Compound; Symmetry; Theory; Result
Ti2Zn3Sn; Pmmm; r²SCAN; "density 7.06 g/cm³; energy of cohesion 3.09 eV/atom; N(EF) 0.459 per eV per atom"
Ta4C2PS; P-6m2; r²SCAN; cell volume per atom 13.6 Å³/atom